First-principles data

Within r2SCAN+rVV10, monoclinic CsSnH (space group P21/m, No. 11) is found to have an energy above hull of 0.0 meV/atom, a cohesive energy of 2.50 eV/atom, a density of 4.24 g/cm³ and a formation energy with spin-orbit coupling of -0.308 eV/atom. Within r²SCAN, monoclinic Ca3PuN4 (space group C2/m, No. 12) is found to have an energy above hull of 0.0 meV/atom, a cohesive energy of 4.85 eV/atom, a density of 5.98 g/cm³ and a formation energy with spin-orbit coupling of -1.315 eV/atom.